Simulation summary

Y2Mn2O5 in Cmcm by r²SCAN+U => maximum local magnetic moment 4.12 Bohr magnetons, magnetisation μ0M 0.00 T, energy of the lowest non-ferromagnetic order relative to the ferromagnetic state -25 meV per magnetic atom